DFT results

At the r2SCAN meta-GGA level, RbTlGeO3 (P-1) shows a conduction-band effective mass of 0.74 m₀.

At the r2SCAN meta-GGA level, Bi$_2$LaNi$_2$ (P4/nmm) shows a reflectance (λ = 450 nm) of 41 %, a reflectance (λ = 550 nm) of 47 %, a reflectance (λ = 633 nm) of 51 % and a reflectance (λ = 650 nm) of 51 %.

At the r2SCAN meta-GGA level, Ag$_2$Cr$_2$O$_7$ (P$\bar{1}$) shows a high-frequency dielectric constant of 5.91, a vibrational part of the static dielectric constant of 4.19, an index of refraction (n) of 2.43, an optical anisotropy Δn of 0.308, a reflectivity below the band gap of 0.174 and an electronic polarisability of 21.6 Å³ per formula unit.

At the r2SCAN meta-GGA level, GaNi$_6$Zr$_2$ (P$\bar{3}$m1) shows a real permittivity ε′ at 633 nm of -4.2 and an ε″(633 nm) of 26.

According to r2SCAN+rVV10 shifted to the HSE06 gap, C$_6$H$_{18}$MgN$_4$O$_{12}$S$_2$ (P$\bar{1}$) has an E$_{onset}$ (direct absorption, α = 1/μm) of 6.23 eV, a calculated energy difference ΔE (absorption onset minus band gap) of 0.06 eV, an E$_{onset}$ (direct absorption, α = 10/μm) of 6.47 eV, an optical absorption coefficient for vertical transitions at a wavelength of 589 nm of 0.00 per μm and a theoretical maximum power conversion efficiency of a 0.5 μm thick solar cell from direct absorption of 0.0 %.

At the SCAN level, KCdCrBr6 (P312) (-1% biaxial strain in the (0001) plane) shows a calculated energy gap of 2.54 eV.

At the r2SCAN+rVV10 level, MnS$_2$ (P6$_3$mc) shows a conduction-band effective mass of 1.10 m₀.

At the r2SCAN meta-GGA level, CoPdTi$_4$ (P4/mmm) shows a volume per atom of 15.2 Å^3/atom.

According to r2SCAN+U, Ca4Mn4O11 (P21) has a magnetization M of 0.00 μB per atom.

According to r2SCAN meta-GGA, NbTa$_2$Ti$_5$ (Fmm2) has a calculated energy gap of 0.00 eV.

At the r2SCAN+rVV10 level, La6Sn2AsSe3 (C2/m) shows an absorptive part of the interband relative permittivity at 0.5 eV of 6.0, an absorptive part of the interband relative permittivity at 0.75 eV of 8.8, an absorptive part of the interband relative permittivity at 1 eV of 12, an absorptive part of the interband relative permittivity at 1.25 eV of 12, an absorptive part of the interband relative permittivity at 1.5 eV of 9.9 and an absorptive part of the interband relative permittivity at 2 eV of 7.3.

According to r2SCAN+SOC, BaMg$_4$Si$_3$ (P4/mmm) (remark: The undoped crystal's own electrons and holes change the coefficient by 10 μV/K or more up to 10²¹ per cm³ at 300 K, up to 10²¹ at 600 K and up to 10²¹ at 900 K, and the second set's often at heavier doping and lower temperature too. Those values hang on the overlap, and on giving electrons and holes the same relaxation time. r2SCAN can close a real gap. HSE06 gives these bands no gap) has an intrinsic electrical conductivity in the a direction divided by the relaxation time at 300 K of 42 ×10¹⁸ per Ω m s, an intrinsic electrical conductivity in the a direction divided by the relaxation time at 600 K of 48 ×10¹⁸ per Ω m s, an intrinsic electrical conductivity in the a direction divided by the relaxation time at 900 K of 56 ×10¹⁸ per Ω m s, a ratio of c-axis electrical conductivity to relaxation time at 300 K without doping of 19 ×10¹⁸ per Ω m s, a ratio of c-axis electrical conductivity to relaxation time at 600 K without doping of 20 ×10¹⁸ per Ω m s and a ratio of c-axis electrical conductivity to relaxation time at 900 K without doping of 23 ×10¹⁸ per Ω m s.

At the DFT (PBEsol) level, As$_4$BeCdSi$_2$ (I$\bar{4}$) shows a hole effective mass (harmonic mean over directions) of 0.192 m₀, a shear modulus (VRH average) of 42.46 GPa, a Hill-averaged Young's modulus of 106.8 GPa, a second-order elastic constant C$_{11}$ of 113.5 GPa and a second-order elastic constant C$_{12}$ of 52.38 GPa.

At the r2SCAN+SOC level, Ag$_2$GaS$_4$Sb (Pmn2$_1$) shows a spin-orbit-induced spin splitting in the valence band of 0.00 meV, a linear-in-k valence-band spin-splitting parameter of 0.06 eV Å and a magnitude of the conduction-band spin splitting of 5 meV.

At the PET-OMat-S (machine-learned potential) level, FeMn$_3$Pd$_4$ (P2/m) (-1% biaxial strain in the (001) plane) shows a volume per atom of 14.5 Å^3/atom.

At the r2SCAN+U and HSE06 level, MnWF6 (R-3) shows an ω$_{LO}$,max of 630 cm⁻¹.

At the r2SCAN with HSE06 band edges level, In on Zn's site in ZnInGaO4 (R3m) (in the growth that favours it most) (remark: further charges may be stable) shows an E$_{form}$ (E$_F$ at midgap) of -1.17 eV.

According to r2SCAN meta-GGA, Cu$_2$MnPd$_9$ (P4/mmm) has a bulk modulus of 172 GPa.

According to r2SCAN+rVV10, Am(SO$_4$)$_2$·4H$_2$O (Fddd) has a n(S 3p) per atom summed over filled states of 1.2, a normalized first moment of the occupied S 3p projected density of states about the VBM of -6.13 eV, a n(O 2p) per atom summed over filled states of 4.9 and a normalized first moment of the occupied O 2p projected density of states about the VBM of -3.21 eV.

According to r2SCAN+rVV10, FeRb$_2$Se$_3$ (Cmcm) has a maximum integrated spin magnetization within an atomic sphere of 3.41 Bohr magnetons.

At the DFT-LDA level, NiO$_6$SeSr (P312) (at 6 GPa) (remark: without LO-TO splitting) shows an ω$_{max}$(Γ) of 745 cm⁻¹.

At the r2SCAN meta-GGA level, FeIrSnTi (F$\bar{4}$3m) shows a formation energy per atom of -0.44 eV per atom.

At the r2SCAN meta-GGA level, Ca$_3$NP (Pnma) (at 600 K) shows a frequency at 50% cumulative lattice thermal conductivity for 100 nm grains of 92 cm⁻¹ and a frequency at 90% cumulative lattice thermal conductivity for 100 nm grains of 374 cm⁻¹.

At the r2SCAN+U level, BiCrIn$_2$O$_6$ (R3) shows an electron density-of-states effective mass of 2.6 m₀, a CB effective density of states at 300 K of 1.1e+20 cm^-3, a CB1–CB2 separation within the CBM spin channel of 0.33 eV, a hole mass of 5.8 m₀, a m*$_{DOS}$,h of 5.3 m₀ and a 300 K effective density of valence-band states N$_V$ of 3.1e+20 cm^-3.

At the r2SCAN+rVV10 with HSE06 band edges level, Pm$\bar{3}$m TmAu(110) on Pca2$_1$ HfO$_2$(110) (remark: this method failed a lab check: a barrier's change between two metals on one substrate; 4f levels left out) shows an n-type SBH of 1.63 eV and a p-type SBH of 4.41 eV.

At the r2SCAN+rVV10 level, Br$_4$NbOTl (C2) shows a conduction-band effective mass of 1.00 m₀.

At the r2SCAN+rVV10 level, HfS$_4$Te (P2/m) shows a hole effective mass m$_h$* at 5° from the (100) normal of 0.13 m₀, a hole effective mass along the b axis of 0.95 m₀ and a hole effective mass at 5 degrees from the crystallographic c direction of 1.5 m₀.

According to r2SCAN meta-GGA, Ba$_2$IrSn$_4$Zn$_3$ (P$\bar{4}$m2) has a ρ × λ (worst axis) of 46.2 ×10⁻¹⁶ Ω m².

According to r2SCAN meta-GGA, Ca$_2$O$_9$P$_2$Ti (Cc) (remark: signs depend on the cell's orientation) has a Pockels coefficient r$_{33}$ of -22.6 pm/V, a Pockels coefficient r$_{13}$ of -12.3 pm/V, a Pockels coefficient r$_{53}$ of -11.1 pm/V, a Pockels coefficient r$_{11}$ of -10.6 pm/V, a Pockels coefficient r$_{31}$ of -10.6 pm/V and a Pockels coefficient r$_{51}$ of -8.27 pm/V.

According to r2SCAN+SOC, Ba$_2$O$_2$Sb$_2$Se$_3$ (C2/m) (remark: The undoped crystal's own electrons and holes change the coefficient by 10 μV/K or more up to 10¹⁸ per cm³ at 900 K, and the second set's often at heavier doping and lower temperature too. Those values hang on the gap, and on giving electrons and holes the same relaxation time. r2SCAN usually makes a gap too narrow. HSE06 gives these bands a gap of 1.39 eV) has an intrinsic S at T = 600 K (DOS scattering model) of 346 uV/K and an intrinsic S at T = 900 K (DOS scattering model) of 109 uV/K.

At the r2SCAN meta-GGA level, Ni$_8$Pt$_2$Rh (C2/m) shows a site-resolved magnetic moment (Rh) of 0.90 Bohr magnetons and a site-resolved magnetic moment (Pt) of 0.36 Bohr magnetons.

At the r2SCAN meta-GGA level, IrLi$_8$O$_6$ (R$\bar{3}$) shows an elastic modulus c$_{11}$ of 167 GPa, an elastic modulus c$_{12}$ of 106 GPa, an elastic modulus c$_{13}$ of 67.2 GPa, an elastic modulus c$_{33}$ of 176 GPa, an elastic modulus c$_{44}$ of 50.8 GPa and an elastic modulus c$_{14}$ of -1.5 GPa.